Compound, Symmetry, System, Method, Remark, Result
Ga₂CaSe₄, "Fddd, no. 70", "vanadium-on-Ga substitution, 32h position, fractional coordinates 0.08, 0.3, 0.25", hybrid DFT (HSE06), -, (+1/0) level relative to the valence band maximum 0.40 eV; (+1/0) level's depth below the conduction band minimum 2.64 eV; (0/−1) level relative to the valence band maximum 1.96 eV; (0/−1) level's depth below the conduction band minimum 1.07 eV
Nb₇TaLi₈O₂₄, "R3, no. 146", "O-site vacancy (V_O), 9b position, fractional coordinates 0.02, 0.67, 0.22", hybrid DFT (HSE06), further charges may be stable, luminescence band width at 300 K for capture of a hole by the defect with charge +1 0.71 eV
foordite (Nb₂SnO₆), -, Ni-on-Nb substitution (Ni_Nb), r²SCAN with HSE06 band edges, -, (−2/−3) level's depth below the conduction band minimum 2.15 eV
C₂₆H₃₆N₂O₁₀Zn, "C2, no. 5", -, r²SCAN+rVV10, -, theoretical minimum vertical gap between the valence and conduction bands 4.11 eV
Au₇Cu₂, "P-62m, no. 189", -, DFT (r2SCAN), -, average interband contribution to Im(ε) in the 800–2500 nm range 33
Mg3InGa2, P4/mmm, -, DFT (r2SCAN), -, In 5s orbital occupancy per atom 1.4; occupied In 5s band centre relative to EF -5.52 eV; In 5p orbital occupancy per atom 2.7; occupied In 5p band centre relative to EF -3.14 eV; Ga 4s orbital occupancy per atom 1.5; occupied Ga 4s band centre relative to EF -5.97 eV
CuNi₅, "P-6m2, no. 187", biaxially strained by +1.5% in the (0001) plane, DFT (PBEsol), -, electronic DOS in a window of about ±0.2 eV centered on the Fermi energy 1.774 states/eV per atom; spin polarization near the Fermi level -78.84 %; maximum spin magnetic moment on a single atom 0.652 Bohr magnetons; magnetocrystalline anisotropy per atom (positive favours an easy axis over an easy plane) 0.008 meV/atom; magnetocrystalline anisotropy energy density (positive for an easy axis) 0.116 MJ/m³; orbital contribution to the magnetic moment of the most magnetic element 0.047 Bohr magnetons
Rh2Al5, P63/mmc, -, DFT (r2SCAN), -, Drude plasma frequency 2.5 eV; rms Fermi velocity 0.66 ×10⁶ m/s; Allen–Dynes logarithmically averaged phonon energy 22 meV; λ-weighted rms phonon frequency √⟨ω²⟩ 26 meV; Eliashberg function moment 2∫ω α²F(ω) dω 87 meV²; median phonon energy weighted by α²F(ω)/ω 22 meV
NiPdFe₃Mn₃, "Cmcm, no. 63", at 1.5 GPa, DFT (r2SCAN), -, net spin moment 2.57 μB/atom
Zn₃Ag₇, "C2/m, no. 12", -, DFT (r2SCAN), -, unit cell dimension a 9.550 angstrom; b 2.882 angstrom; length of lattice vector c 12.04 angstrom; density 9.684 g/cm^3; average distance from each atom to its closest neighbor 2.761 angstrom; conventional unit-cell parameter β 100.1 degrees
InHf₂N(10-11) surface, "P6₃/mmc, no. 194", "outermost layer half a layer of N, subsurface In", DFT (r2SCAN), -, "surface relaxation Δz of the outer N atoms (relative to the slab center, outward positive) -0.28 angstrom"
RuMoVNb, "F-43m, no. 216", -, DFT (r2SCAN), -, real part of the dielectric function at 633 nm -1.9; absorptive part ε2 of the complex permittivity for 633 nm light 34
K3Na3MgBr8, R-3m, -, DFT (r2SCAN), -, r²SCAN bandgap excluding SOC 4.96 eV
2H-WSe2, P63/mmc, holes, HSE06+SOC, -, 900 K Seebeck coefficient when doped to 1e+18 carriers per cubic centimeter 660 μV/K; 900 K Seebeck coefficient when doped to 1e+19 carriers per cubic centimeter 464 μV/K; 900 K Seebeck coefficient when doped to 1e+20 carriers per cubic centimeter 268 μV/K; 900 K Seebeck coefficient when doped to 1e+21 carriers per cubic centimeter 92 μV/K
Cd₃MgSe₄, "C2/m, no. 12", -, PET-OMat-S (machine-learned potential), -, frequency of the lowest Γ-point optical mode (negative values denote imaginary frequencies) 33.02 cm^-1
Ge₄SeS₃, "P-1, no. 2", holes, HSE06+SOC, -, 300 K Seebeck coefficient when doped to 1e+18 carriers per cubic centimeter 518 μV/K; 300 K Seebeck coefficient when doped to 1e+19 carriers per cubic centimeter 322 μV/K; 300 K Seebeck coefficient when doped to 1e+20 carriers per cubic centimeter 149 μV/K; 300 K Seebeck coefficient when doped to 1e+21 carriers per cubic centimeter 62 μV/K
C₁₄H₁₅Cl₂N₃Zn, "P-1, no. 2", -, r²SCAN+rVV10, -, ⟨q_Bader⟩(N) -1.33 e; ⟨q_Bader⟩(H) 0.07 e; ⟨q_Bader⟩(Zn) 1.18 e; ⟨q_Bader⟩(C) 0.22 e; ⟨q_Bader⟩(Cl) -0.68 e
Zr₅Si₂Te₂, "Cmce, no. 64", -, DFT (r2SCAN), -, ρ × λ (worst axis) 84.7 ×10⁻¹⁶ Ω m²
ScSb3S6, P21/m, -, r²SCAN+rVV10, without LO-TO splitting, highest phonon wavenumber at q = 0 (without LO–TO splitting) 369 cm^-1
FeMnS₂, "P-4m2, no. 115", "(001) in-plane biaxial strain of -1.5%, no out-of-plane cell relaxation", rev-vdW-DF2, not the ground state; doubtful, electronic DOS in a window of about ±0.2 eV centered on the Fermi energy 0.781 states/eV per atom; ⟨vF⟩ 1.616 10⁵ m/s; spin polarization near the Fermi level -47.38 %; maximum spin magnetic moment on a single atom 2.353 Bohr magnetons; magnetocrystalline anisotropy per atom (positive favours an easy axis over an easy plane) -0.019 meV/atom; magnetocrystalline anisotropy energy density (positive for an easy axis) -0.183 MJ/m³
C₆H₅BrN₂O, "P2₁/c, no. 14", -, r²SCAN+rVV10, -, elastic stiffness C11 23.9 GPa; elastic stiffness C12 10.1 GPa; elastic stiffness C13 14.5 GPa; elastic stiffness C22 23.5 GPa; elastic stiffness C23 7.5 GPa; elastic stiffness C33 17.8 GPa
CdRb₂F₄, "I4/mmm, no. 139", -, DFT (r2SCAN), -, theoretical lowest direct band-gap energy E_dir 5.655 eV
MoZnSr₂N₄, "Pmmn, no. 59", -, DFT (r2SCAN), elastically unstable, density 5.18 g/cm^3
Mg4Se3S, R3m, at 300 K, r²SCAN+rVV10, -, a-axis κph within one 100 nm crystallite 10 W m⁻¹ K⁻¹; lattice thermal conductivity along the b axis within a single 100 nm grain 10 W m⁻¹ K⁻¹; lattice thermal conductivity along the c axis within a single 100 nm grain 5.7 W m⁻¹ K⁻¹